Calculated properties

We ran r2SCAN on intermetallic Zr2TiAl (#225) and found that its dω/dP of the highest-frequency phonon is 4.0 cm-1/GPa, its −d ln ω_max/d ln V is 1.49, its lowest mode Grüneisen constant from 50 cm-1 upwards is 1.07 and its incompressibility is 103 GPa.